First-principles data

Within r2SCAN+D3(BJ)-ATM, RhCu5 in P2/m is found to have a conventional cell volume (6 atoms) of 70.78 Å³.

Cs2PdMgBr6 in I4/mmm was studied in r2SCAN meta-GGA, where its conventional cell volume (20 atoms) equals 656.4 Å³ and its volume per atom equals 32.82 Å³.

Within MACE-MPA-0 (machine-learned potential), Au2CuSn3 in P-3m1 is found to have a conventional cell volume (12 atoms) of 268.0 Å³.

spinel MgIn2O4 in Fd-3m was studied in r2SCAN meta-GGA, where its conventional cell volume equals 714.6 Å³ and its number of formula units Z equals 8.

Within DFT (PBEsol), Mg2Ge2PN3 in C2 is found to have a conventional cell volume (Z = 2) of 219.9 Å³.

Within r2SCAN meta-GGA, Sr3YO4 in Pm-3m is found to have a conventional cell volume of 128.6 Å³ and a number of atoms in the cell of 8.

hcp scandium in P63/mmc was studied in r2SCAN meta-GGA, where its conventional cell volume (2 atoms) equals 49.97 Å³ and its volume per atom equals 24.99 Å³.

LaSe2 in I4/mmm was studied in r2SCAN+rVV10, where its conventional cell volume equals 306.5 Å³, its number of formula units Z equals 4 and its volume per atom equals 25.54 Å³.

Li2BaY2Sc2Te6 in R-3m was studied in HSE06 hybrid DFT, where its conventional cell volume (hexagonal axes, 39 atoms) equals 1086 Å³ and its volume per atom equals 27.85 Å³.

Tl3TeCl in C2/m was studied in r2SCAN+rVV10, where its conventional cell volume equals 685.1 Å³ and its number of formula units Z equals 4.

AuCu3-type ScIn3 in Pm-3m was studied in AM05, where its conventional cell volume (4 atoms) equals 88.57 Å³ and its volume per atom equals 22.14 Å³.

B3 aluminum phosphide was studied in r2SCAN meta-GGA, where its conventional cell volume equals 164.6 Å³ and its number of atoms in the cell equals 8.